| crystal | space group | theory | result |
|---|---|---|---|
| Zn6S2SeTe3 | P3m1 | PET-OMat-S (machine-learned potential) | bulk modulus 50 GPa |
| SnP2O6 | P21/c | r2SCAN+rVV10 shifted to the HSE06 gap | refractive index nb at 589 nm 1.75; n(589 nm) at 11° from the a axis 1.75; n(589 nm) at 15° from c 1.76 |